We ran r²SCAN+U+rVV10 on NiSO$_3$·6H$_2$O (R3) and found that its elastic stiffness constant C$_{11}$ is 71.6 GPa, its elastic stiffness constant C$_{12}$ is 44.0 GPa, its elastic stiffness constant C$_{13}$ is 32.3 GPa, its elastic stiffness constant C$_{33}$ is 35.9 GPa, its elastic stiffness constant C$_{44}$ is 10.9 GPa and its elastic stiffness constant C$_{14}$ is -1.5 GPa.

When NdPt3B (P4mm) is calculated with hybrid DFT (HSE06), the intrinsic Seebeck coefficient at room temperature is 0 uV/K, the intrinsic Seebeck coefficient at 600 K is 1 uV/K and the intrinsic Seebeck coefficient at 900 K is 1 uV/K.

When the Ni-Hg compound NiHg (Pm$\bar{3}$m) is calculated with DFT (r2SCAN), the 3d-projected electron count per Ni site in the occupied bands is 9.1, the normalized first moment of the occupied Ni 3d projected density of states about E$_F$ is -1.30 eV, the 5d-projected electron count per Hg site in the occupied bands is 9.9 and the normalized first moment of the occupied Hg 5d projected density of states about E$_F$ is -7.89 eV.

We ran r²SCAN+rVV10 on the hexagonal Dy(10$\bar{1}$1)/orthorhombic YSi(001) interface and found that its interfacial work of separation is 2.03 J m⁻², its d$_{min}$ (film–substrate) is 2.79 angstrom and its junction contact potential is 0.0844 eV.

When Na2TlBiSe4 (P2/m) is calculated with r²SCAN+rVV10, the 4p-projected electron count per Se site in the occupied bands is 4.7 and the VBM-referenced center of mass of the occupied Se 4p partial DOS is -1.81 eV.

We ran r²SCAN with spin–orbit coupling on chalcopyrite BeSnAs2 (I-42d) (remark: The undoped crystal's own electrons and holes change the coefficient by 10 μV/K or more up to 10¹⁸ per cm³ at 900 K, and the second set's often at heavier doping and lower temperature too. Those values hang on the gap, and on giving electrons and holes the same relaxation time. r2SCAN usually makes a gap too narrow. HSE06 gives these bands a gap of 1.22 eV) and found that its undoped Seebeck coefficient at 600 K in the density-of-states scattering model is 170 uV/K and its undoped Seebeck coefficient at 900 K in the density-of-states scattering model is 101 uV/K.

We ran r²SCAN+U on SrPuF5 (C2/c) and found that its average volume per atom is 14.7 Å³/atom.

We ran r²SCAN+rVV10 on Rb6H2I3Br (C2/m) and found that its V$_{zz}$(H) is -0.016 ×10²¹ V/m², its H-site field-gradient asymmetry parameter is 0.44, its H quadrupolar coupling magnitude is 0.0011 MHz, its max. NQR freq. (H) is 0.0009 MHz, its V$_{zz}$(Br) is -3.21 ×10²¹ V/m² and its Br-site field-gradient asymmetry parameter is 0.03.

When the V-Ir compound V$_3$Ir$_5$ (Amm2) is calculated with DFT (r2SCAN), the g(E$_F$) is 0.53 per eV per atom.

When Sr$_2$ZnSbP (Cmc2$_1$) is calculated with HSE06 with spin–orbit coupling, the undoped thermopower at room temperature with ∇T along c is -315 uV/K, the undoped thermopower at 600 K with ∇T along c is -246 uV/K and the undoped thermopower at 900 K with ∇T along c is -213 uV/K.

We ran r²SCAN+rVV10 on Y4Bi2AsS (P2/m) and found that its unscreened intraband plasma energy is 3.41 eV, its lowest principal unscreened plasma frequency is 3.18 eV, its energy of the lowest-lying plasmon is 15.72 eV, its total solar absorptance of an opaque surface is 62 %, its daylight transmission at 10 nm thickness is 42 % and its spectral extent of optical hyperbolicity is 0.00 eV.

When the Nb-Mo-Ru-Rh compound Nb$_3$Mo$_3$RuRh (Pmm2) is calculated with PET-OMat-S (machine-learned potential), the bulk elastic modulus is 224 GPa.

When Pd2O3 (Cmmm) is calculated with DFT (r2SCAN), the 4d-projected electron count per Pd site in the occupied bands is 8.2, the normalized first moment of the occupied Pd 4d projected density of states about E$_F$ is -3.46 eV, the 2p-projected electron count per O site in the occupied bands is 4.8 and the normalized first moment of the occupied O 2p projected density of states about E$_F$ is -4.64 eV.

We ran DFT (r2SCAN) on Hf$_2$NiGe (hafnium nickel germanide) (P2$_1$/m) and found that its interband ε$_2$ at 0.5 eV is 76, its interband ε$_2$ at 0.75 eV is 48, its interband ε$_2$ at 1 eV is 26, its interband ε$_2$ at 1.25 eV is 19, its interband ε$_2$ at 1.5 eV is 18 and its interband ε$_2$ at 2 eV is 15.

We ran r²SCAN-L on Mo$_3$InO$_9$ (molybdenum indium oxide) (P6mm) and found that its magnetic moment is 0.08 μB/atom.

When Sr$_5$Al$_2$As$_6$ (strontium aluminum arsenide) (Pbam) (at 300 K) is calculated with r²SCAN+rVV10, the κ$_L$ is 2.7 W/m-K, the isotopically pure κ$_{ph}$ is 2.7 W/m-K, the κ$_L$ at 100 nm grain size is 1.9 W/m-K, the lattice thermal diffusivity is 1.8 mm²/s, the volumetric heat capacity at constant volume is 1.46 MJ/(m³ K) and the heat-capacity-weighted anharmonic linewidth (% of frequency) is 1.6.

When NiAu2 (I4/mmm) is calculated with hybrid DFT (HSE06), the theoretical VBM–CBM gap is 0.00 eV.

When BaNi2Sc8O15 (Cmc21) is calculated with r²SCAN+U, the theoretical VBM–CBM gap is 4.09 eV.

We ran DFT (r2SCAN) on the Ba-Au-In compound Ba$_3$Au$_2$In$_4$ (C2/m) and found that its spectral extent of optical hyperbolicity is 0.00 eV and its interband ε$_2$ averaged over 800–2500 nm is 26.

When the Ta-Co-Cu compound TaCo$_4$Cu (F$\bar{4}$3m) is calculated with MACE-MPA-0 (machine-learned potential), the ν$_H$ is 0.328, the aggregate compressional wave velocity V$_P$ is 5.554 km s⁻¹, the shear sound speed (polycrystalline) is 2.811 km s⁻¹ and the Θ$_D$ (elastic) is 408.8 K.

We ran DFT (r2SCAN) on the La-Cu-Ag compound La$_2$Cu$_3$Ag (Fmmm) and found that its mean Bader basin volume V$_{Bader}$ of La is 23.1 Å³, its mean Bader basin volume V$_{Bader}$ of Cu is 20.0 Å³ and its mean Bader basin volume V$_{Bader}$ of Ag is 24.6 Å³.

When Tl$_2$SnCl$_2$F$_4$ (C2/m) is calculated with r²SCAN+rVV10, the 6s-projected electron count per Tl site in the occupied bands is 1.9, the VBM-referenced center of mass of the occupied Tl 6s partial DOS is -2.21 eV, the 6p-projected electron count per Tl site in the occupied bands is 0.5, the VBM-referenced center of mass of the occupied Tl 6p partial DOS is -2.84 eV, the 5s-projected electron count per Sn site in the occupied bands is 0.7 and the VBM-referenced center of mass of the occupied Sn 5s partial DOS is -6.83 eV.

When a TlHgAsS$_3$(001) slab (Cmce) (Tl termination above AsS$_2$) is calculated with r²SCAN+rVV10, the perpendicular relaxation of the outermost thallium atoms away from the slab's central plane is -0.15 angstrom.

We ran PBE0 on hafnium disulfide (HfS$_2$) (R$\bar{3}$m) (+0.5% uniaxial strain along [0001]) and found that its theoretical smallest valence-to-conduction band gap at the same k-point is 3.731 eV.

We ran DFT (r2SCAN) on the Ca-Pt-Au compound Ca$_2$Pt$_3$Au$_4$ (Fmmm) and found that its avg. Bader charge (Ca) is 1.46 e, its avg. Bader charge (Pt) is -0.47 e and its avg. Bader charge (Au) is -0.38 e.

We ran DFT (r2SCAN) on the (21$\bar{3}$0) surface plane of BaRh$_6$B$_4$ (barium rhodium boride) (P6/mmm) and found that its surface energy per unit area is 1.54 J m⁻².

We ran DFT (r2SCAN) on the Na-Tl-Sn compound Na$_5$TlSn$_3$ (P2$_1$/c) and found that its electron density-of-states effective mass is 0.47 m₀, its electron effective density of states (Nc) at room temperature is 8.1e+18 cm^-3, its energy offset of the second conduction band from the first is 0.08 eV, its hole effective mass m$_h$* is 0.62 m₀, its m*$_{DOS}$,h is 1.2 m₀ and its effective DOS N$_v$ (T = 300 K) is 3.1e+19 cm^-3.

We ran r²SCAN+rVV10 on CsCuPSe3 (P21/c) and found that its convex hull distance ΔE$_{hull}$ is 0.0 meV atom⁻¹, its crystal binding energy relative to isolated atoms is 3.40 eV atom⁻¹ and its density is 4.62 g/cm3.

We ran r²SCAN shifted to the HSE06 gap on post-perovskite MgGeO3 (Cmcm) and found that its direct optical absorption onset E$_{onset}$ at 1 μm⁻¹ is 4.84 eV, its theoretical onset energy in excess of the band gap E$_g$ is 0.11 eV, its direct optical absorption onset E$_{onset}$ at 10 μm⁻¹ is 6.03 eV, its absorption coefficient at 589 nm from direct transitions is 0.00 per μm and its theoretical maximum power conversion efficiency of a 0.5 μm thick solar cell from direct absorption is 0.0 %.

When a Sm(SeO$_3$)Cl(010) slab (Pnma) (O termination above SmSeOCl) is calculated with DFT (r2SCAN) (remark: 4f levels left out), the energy of filled surface states above the top of the valence band is 0.24 eV and the tensile surface stress τ averaged over in-plane directions is 0.4 N/m.

When MgGaAlTe$_4$ (magnesium gallium aluminum telluride) (I$\bar{4}$) is calculated with r²SCAN+rVV10, the hydrostatic pressure coefficient of the energy gap is -65.4 meV/GPa, the theoretical bandgap volume deformation potential α$_V$ is 2.06 eV, the theoretical dE_g^dir/d ln V is 0.83 eV and the K is 31.5 GPa.

We ran DFT (r2SCAN) on the Fe-Ir-Pt compound Fe$_5$IrPt$_2$ (I4/mmm) and found that its mean Bader basin volume V$_{Bader}$ of Fe is 10.5 Å³, its mean Bader basin volume V$_{Bader}$ of Ir is 18.0 Å³ and its mean Bader basin volume V$_{Bader}$ of Pt is 18.6 Å³.